Simulation summary

Pd2AlGa in #123, 2 + 2 superlattice by HSE06 (remark: doubtful: the k-mesh, or the interpolation on it, may be too coarse) => G_Hill 40.05 GPa, Young's modulus E in the Hill approximation 110.7 GPa
CsAgSe in P4/nmm by SG4 => G_Hill 11.45 GPa, Young's modulus E in the Hill approximation 28.65 GPa, stiffness matrix element C11 44.93 GPa, stiffness matrix element C12 5.84 GPa, stiffness matrix element C13 13.39 GPa
Si2SnGe in P-4m2, 3 + 3 superlattice by PBEsol => G_Hill 43.05 GPa, Young's modulus E in the Hill approximation 107.0 GPa, Hill-averaged Poisson ratio 0.243, Vickers hardness (empirical model) 6.500 GPa, aggregate compressional wave velocity VP 5.439 km s⁻¹, S-wave velocity of the polycrystalline material 3.171 km s⁻¹
Cd4SnSSe4 in #160 by PET-MAD-S 1.6 (machine-learned potential) => G_Hill 28.50 GPa, Young's modulus E in the Hill approximation 74.23 GPa, stiffness matrix element C11 99.31 GPa, stiffness matrix element C12 43.62 GPa, stiffness matrix element C13 45.23 GPa, stiffness matrix element C33 96.66 GPa
Y3CuS6 in #2 by MACE-MPA-0 (machine-learned potential) => G_Hill 21.43 GPa, Young's modulus E in the Hill approximation 57.58 GPa, Hill-averaged Poisson ratio 0.343, aggregate compressional wave velocity VP 4.829 km s⁻¹, S-wave velocity of the polycrystalline material 2.359 km s⁻¹, Debye temperature ΘD from the average sound velocity 279.3 K
Pb2MgSnTe4 in #160 by PET-OMAD-S (machine-learned potential) => G_Hill 21.31 GPa, Young's modulus E in the Hill approximation 54.63 GPa, stiffness matrix element C11 66.35 GPa, stiffness matrix element C12 23.68 GPa, stiffness matrix element C13 33.54 GPa, stiffness matrix element C33 61.24 GPa
CoNiIn6 in #31 by PET-OMat-S (machine-learned potential) => G_Hill 25.80 GPa, Young's modulus E in the Hill approximation 68.05 GPa, maximum phonon frequency at Γ (simulation cell) 214.1 cm^-1, enthalpy of mixing ΔH_mix from the P42/mnm end members CoIn3 and NiIn3 0.003 meV atom⁻¹, Hill-averaged Poisson ratio 0.319, aggregate compressional wave velocity VP 3.524 km s⁻¹